DFT results

At the r2SCAN+rVV10 level, Ca3SnSe4 (space group No. 123) shows an isochoric specific heat at 298 K of 0.346 J/(g K).
According to DFT-r2SCAN, WO3 (space group No. 14) has a highest polar longitudinal frequency of 1018 cm-1.
At the DFT-r2SCAN level, Na2CdCl4 (space group No. 55) shows an elastic constant (C11) of 50.4 GPa, an elastic constant (C12) of 21.9 GPa, an elastic constant (C13) of 17.9 GPa, an elastic constant (C22) of 37.3 GPa, an elastic constant (C23) of 21.5 GPa and an elastic constant (C33) of 50.1 GPa.
According to r2SCAN+rVV10, HgCd7Te8 (space group No. 216) has a field gradient Vzz (Hg) of 0.00 ×10²¹ V/m².
At the HSE06+D3 level, C20H16 (space group No. 2) (at 3 GPa) (remark: doubtful: two programs disagree under rVV10) shows a hole mass (harmonic mean over directions) of 2.396 m_e.
At the DFT-r2SCAN level, Ba3Pt8Sn (space group No. 160) shows a field gradient Vzz (Sn) of -12.1 ×10²¹ V/m² and a field gradient's asymmetry (Sn) of 0.00.
According to r2SCAN+U shifted to the HSE06 gap, Mn2Sb2O7 (space group P3121) has a refractive index at long wavelengths of 1.94, an electronic permittivity of 3.78, a refractive index at 589 nm of 1.99, a birefringence at long wavelengths of 0.011, a birefringence at 589 nm of 0.009 and an onset of direct absorption at 1 per μm of 3.62 eV.
At the DFT-r2SCAN level, Ca2Cu6As5 (space group No. 139) shows a nearest neighbours (Cu–As) of 2.45 Å and a nearest neighbours (Ca–As) of 3.15 Å.
According to DFT-PBEsol, CaSn2Te3 (space group No. 164) (-2% biaxial strain in the (0001) plane) has a volume of 30.8 Å³ per atom.
At the DFT-r2SCAN level, Sr4AgAuN (space group No. 63) shows a volume of 30.1 Å³ per atom.
According to DFT-r2SCAN, Ag6SnBi (space group Pmm2) has an electrons per atom (filled shells, Bi 6s) of 1.9, a band centre from the Fermi level (filled shells, Bi 6s) of -11.20 eV, an electrons per atom (filled shells, Bi 6p) of 3.8 and a band centre from the Fermi level (filled shells, Bi 6p) of -3.32 eV.
At the r2SCAN+rVV10 level, MoAu3P2 (space group No. 8) shows a density of 12.90 g/cm³, an energy above competing phases of 43 meV/atom, a cohesive energy of 4.34 eV/atom and a states at Fermi level of 0.24 per eV per atom.
At the r2SCAN+rVV10 level, C12H8Cl2CoN4S2 (space group No. 2) shows a formation energy of -0.01 eV per atom.
According to isotropic Eliashberg theory in r2SCAN, ScNb2MoC3H (space group R3m) (spin-orbit: if heavy) has a superconducting temperature by isotropic Eliashberg theory in r2SCAN, with any correction for spin-orbit coupling of 16.6 K.
At the r2SCAN+rVV10 level, an orthorhombic Nd2S3(101)/cubic InP(110) junction shows a work of separation of 0.712 J/m², a shortest distance across of 2.57 Å and an interface dipole of -0.639 eV.
At the optB86b-vdW level, Mg6Ir2Ag (space group No. 164) (remark: doubtful: it includes the strain energy of another functional's geometry) shows a formation energy of -0.27 eV per atom.
According to r2SCAN+rVV10, Y2TeSe2 (space group Immm) (at 600 K) has a frequency below which heat is carried (50%) of 59 cm-1 and a frequency below which heat is carried (90%) of 132 cm-1.
According to DFT-r2SCAN, L21 LuCu2In has a colour CIELAB (L*) of 78, a colour CIELAB (a*) of -4, a colour CIELAB (b*) of 10 and a colour CIELAB (C*) of 11.
According to DFT-r2SCAN, a random mixed crystal of Ir0.746Rh0.254 (space group No. 225) has a formation energy of -0.02 eV per atom.
According to DFT-r2SCAN, Ca2HgO2Cl2 (space group C2/m) has a mean electron effective mass of 0.67 electron masses.
According to LAK, HfTi2S2Se4 (space group No. 156) has a density of states within about 0.2 eV of the Fermi level of 0.101 states/eV per atom.
At the DFT-r2SCAN level, Sc3Ag4Al2 (space group C2/m) shows an elastic constant (C44) of 40.7 GPa, an elastic constant (C55) of 40.5 GPa, an elastic constant (C66) of 43.7 GPa, an elastic constant (C15) of -24.7 GPa, an elastic constant (C25) of -8.4 GPa and an elastic constant (C35) of -17.3 GPa.
At the r2SCAN+rVV10 level, the (211) surface of Ga4Bi3As (space group No. 215) shows a surface energy of 0.67 J/m².
At the r2SCAN+rVV10 with HSE06 band edges level, hexagonal AlN(11-20) covered by cubic CuCl(110) shows a valence offset (film less substrate) of 1.68 eV and a conduction offset (film less substrate) of -1.60 eV.